Calculated properties

Task: estimate the DFT (r2SCAN) result for 193Ir Mössbauer spectroscopy of tetragonal Ca2IrPdN (P4/mmm, #123).
Answer: Ir isomer shift δ (vs. Ir metal) 1.56 mm/s

Q: What does DFT (r2SCAN) give for monoclinic Ca2PdSn3 (Cm, #8)?
A: The ΔE_f is -0.66 eV atom⁻¹.

Task: estimate the PET-OMAD-S (machine-learned potential) result for trigonal TiMoCN (P31m, #157).
Answer: lowest optical phonon frequency at Γ (imaginary shown as negative) 200.3 cm⁻¹

Task: estimate the DFT (r2SCAN) result for tetragonal CrNi7 (P4/mmm, #123).
Answer: L* value 87 and colour coordinate b* 0.00

Task: estimate the r2SCAN+rVV10 result for Rb5InS4 (P21/m).
Answer: E_hull 18 meV/atom, cohesive energy 3.15 eV atom⁻¹ and density 3.34 g/cm³

Q: What does DFT (r2SCAN) give for orthorhombic Eu3Ga8 (Immm, #71)?
A: The reflectivity at 450 nm is 52 %, the reflectivity at 550 nm is 54 %, the reflectivity at 633 nm is 54 % and the reflectivity at 650 nm is 54 %.

Q: What does hybrid DFT (HSE06) give for a (001)-oriented orthorhombic BaCuO2 surface (Cmcm, #63) (outermost layer BaCuO2, subsurface BaCuO2, pattern: 1 of 2 that end so, from the bulk band edges)?
A: The E_vac − E_CBM is 1.06 eV.

Task: estimate the DFT (r2SCAN) result for hexagonal LaPt3AuB (P6/mmm, #191).
Answer: interband ε_2 at 0.5 eV 39, interband ε_2 at 0.75 eV 30, interband ε_2 at 1 eV 44, interband ε_2 at 1.25 eV 33, interband ε_2 at 1.5 eV 22 and interband ε_2 at 2 eV 18